Computed values

r2SCAN+rVV10 predicts that AlNOF4 in Pc has a volume of the unit cell of 153.9 Å³ and a number of formula units Z of 2.

r2SCAN+rVV10 gives CI₂Se₄ in Pna2₁ (remark: doubtful: it relaxed to a cell whose proportions differ from the given one's by over 8%) a cell volume of 834.6 Å³ and a number of formula units Z of 4.